{"formula": "Sr2PtO4", "sg": "Cmce, #64", "xc": "DFT (r2SCAN)", "electron mass (along c) [m_e]": 0.55, "electron mass (along a) [m_e]": 0.92}